DFT results

| formula | space group | theory | calculated energy gap at the GLLB-SC level [eV] |
|---|---|---|---|
| Ca$_{2}$H$_{3}$Br | P$\bar{3}$m1 | GLLB-SC | 3.86 |